Simulation summary

| Formula | Symmetry | Method | Result |
|---|---|---|---|
| Ag2Sc2SnS6 | C2/m | r2SCAN meta-GGA | 46 component of the elastic stiffness tensor in Voigt notation -0.4 GPa |
| copper(I) vanadate | I-42m | r2SCAN meta-GGA | ab-plane hole mass 2.6 m0; m*h,∥c 2.2 m0 |